Computed values

hexagonal Bi2Na3SbSr3 in P-62m
functional: HSE06
theoretical bandgap energy: 1.14 eV

trigonal CLa2N2O2 in P-3m1, constrained to the Y2CN2O2 lattice
functional: HSE06+BSE
remark: doubtful
binding energy E_b of the lowest-energy direct exciton: 0.657 eV
n_BSE(589 nm): 2.169

chalcopyrite CaGeN2
functional: r²SCAN
max. thickness-shear k²: 40.8 %
largest effective transverse piezoelectric coefficient of a clamped film: 4.24 C/m2
largest energy harvesting figure of merit e_31,f²/ε: 96.5 GPa

monoclinic Ge3IrLa3 in C2/m
functional: HSE06
theoretical bandgap energy: 0.00 eV

orthorhombic CaGaPtY in Amm2
functional: r²SCAN
main component V_zz of the EFG tensor at Ca: -1.86 ×10²¹ V/m²
η_Q(Ca): 0.39
magnitude of the Ca quadrupole coupling constant: 1.84 MHz
Ca NQR frequency ν_NQR (highest line): 0.388 MHz
main component V_zz of the EFG tensor at Y: -5.39 ×10²¹ V/m²
η_Q(Y): 0.31

monoclinic CuLa8Sn2 in C2/m
functional: r²SCAN
real part ε_1 of the complex permittivity for 633 nm light: -4.5
imaginary part of the relative permittivity at 633 nm: 19

Hf2Ni9Cu in P4/mmm
functional: r²SCAN
main component V_zz of the EFG tensor at Cu: 0.27 ×10²¹ V/m²
η_Q(Cu): 0.00
magnitude of the Cu quadrupole coupling constant: 1.44 MHz
Cu NQR frequency ν_NQR (highest line): 0.719 MHz

Co2Ni5Rh in Pbam
functional: r²SCAN
magnetization: 1.13 T
degree of spin polarisation at the Fermi energy: -68 %

Ba2TeSe4 in P21/m
functional: r2SCAN+rVV10 shifted to the HSE06 gap
refractive index (589 nm, 27° from c): 3.20
index of refraction along b at a wavelength of 589 nm: 3.53
n (λ = 589 nm, E at 45° to a): 4.29

Pb(111) on GaPO4(01−12) (berlinite type)
functional: r2SCAN+rVV10
interfacial separation: 2.24 Å

Zr3TaC4 in Pm-3m
functional: PET-MAD-S 1.6 (machine-learned potential)
ΔH_f: -0.97 eV/atom

tetragonal Ag6GeO8S in I41/amd
functional: r2SCAN with spin–orbit coupling
remark: The undoped crystal's own electrons and holes change the coefficient by 10 μV/K or more up to 10²⁰ per cm³ at 300 K, up to 10²⁰ at 600 K and up to 10²¹ at 900 K, and the second set's often at heavier doping and lower temperature too. Those values, of which some even have their sign reversed, hang on the gap, and on giving electrons and holes the same relaxation time. r2SCAN can close a real gap. HSE06 gives these bands a gap of 0.78 eV
undoped electrical conductivity over relaxation time along the a axis at 300 K: 1.2 ×10¹⁸ per Ω m s
undoped electrical conductivity over relaxation time along the a axis at 600 K: 3.1 ×10¹⁸ per Ω m s
undoped electrical conductivity over relaxation time along the a axis at 900 K: 5.3 ×10¹⁸ per Ω m s
ratio of c-axis electrical conductivity to relaxation time at 600 K without doping: 3.5 ×10¹⁸ per Ω m s
ratio of c-axis electrical conductivity to relaxation time at 900 K without doping: 6.3 ×10¹⁸ per Ω m s

TaTe4 in P4/mcc
functional: r2SCAN+rVV10
Fermi-level DOS including spin-orbit effects: 0.29 per eV per atom

cubic Cu6Se8SnW in F-43m, Gd_Cu
functional: DD-RSH-CAM
remark: further charges may be stable; 4f levels left out
(+2/+1) CTL above the VBM: 0.43 eV
(+2/+1) CTL below the CBM: 1.03 eV
(+1/0) CTL above the VBM: 0.98 eV
(+1/0) CTL below the CBM: 0.47 eV

ScVO4(101)/Ga2AsP(001) [zincblende (100)]
functional: r2SCAN+rVV10 with HSE06 band edges
valence band offset of ScVO4 with respect to Ga2AsP: -3.52 eV
conduction band offset of ScVO4 with respect to Ga2AsP: -1.14 eV

Ba3SrN2F2 in Cm, electrons
functional: HSE06 with spin–orbit coupling
peak thermoelectric power factor per relaxation time at 300 K: 11 ×10¹⁰ W/(m K² s)
peak thermoelectric power factor per relaxation time at 600 K: 29 ×10¹⁰ W/(m K² s)
peak thermoelectric power factor per relaxation time at 900 K: 48 ×10¹⁰ W/(m K² s)

monoclinic Cs2Se8U3 in C2/m
functional: r2SCAN+rVV10
electron effective mass: 0.77 m_e

monoclinic Al2La2SSe3 in Pm
functional: HSE06
mean nearest-neighbour distance of Se: 2.552 Å
mean nearest-neighbour distance of S: 2.657 Å

orthorhombic Bi2S2Se in Immm, (1 0 1)-oriented surface, top layer Bi, then S
functional: r2SCAN+rVV10
outward relaxation of surface Bi atoms relative to the slab center: -0.25 Å

monoclinic Br5CuKMn in C2/c
functional: r2SCAN+U+rVV10
average partial charge on potassium by Bader partitioning: 0.86 e
average partial charge on copper by Bader partitioning: 0.79 e
average partial charge on manganese by Bader partitioning: 1.37 e
average partial charge on bromine by Bader partitioning: -0.60 e

rhombohedral CoZn3Zr2 in R-3m
functional: r²SCAN
bulk resistivity times mean free path along the axis where the product is largest: 18.2 ×10⁻¹⁶ Ω m²
charge-current spin polarization P_j: -9 %

orthorhombic K2N2Si in Ibam
functional: r2SCAN shifted to the HSE06 gap
RI at 589 nm (along a): 1.92
index of refraction along b at a wavelength of 589 nm: 1.87
real part of the refractive index for E ∥ c at 589 nm: 1.94

WSi2(001)/LuN(100) stack
functional: r2SCAN+rVV10
remark: this method failed a lab check: work of separation
work of separation W_sep: 3.22 J/m²

monoclinic FeMoO4 (ferrous molybdate) in P21/c
functional: r2SCAN+U
main component V_zz of the EFG tensor at Fe: 17.5 ×10²¹ V/m²
η_Q(Fe): 0.20
main component V_zz of the EFG tensor at Mo: 4.39 ×10²¹ V/m²
η_Q(Mo): 0.71
magnitude of the Mo quadrupole coupling constant: 2.33 MHz
Mo NQR frequency ν_NQR (highest line): 0.648 MHz